r2SCAN run on rhombohedral Zn17Ho2 [R-3m, #166], XPS Ho 3d signal, reference: holmium, in space group 194 finished: chemical shift of the core level = 0.57 eV, initial-state contribution to the core-level shift = 0.29 eV, relaxation contribution to the binding energy shift = 0.29 eV